Calculated properties

| compound | space group | system | theory | result |
|---|---|---|---|---|
| Sn2KRbO3 | R-3m | substitutional In on the Sn site (In_Sn) | the study of a defect (r2SCAN, against HSE06's band edges, with one trapped carrier's self-interaction removed) | defect formation energy E_f (E_F at midgap, most favorable chemical potentials) 0.39 eV |
| SnHgCu2TeS3 | Cm | O at an interstitial site (O_i) | the study of a defect (r2SCAN, against HSE06's band edges) | defect formation energy E_f (E_F at midgap, most favorable chemical potentials) 2.09 eV; interstitial formation energy at mid-gap (elemental reference) -0.48 eV |
| ordered AlSb0.5P0.5 | I-42d | N at an interstitial site (N_i) | the study of a defect (r2SCAN, against HSE06's band edges) | defect formation energy E_f (E_F at midgap, most favorable chemical potentials) 3.54 eV; interstitial formation energy at mid-gap (elemental reference) 0.82 eV |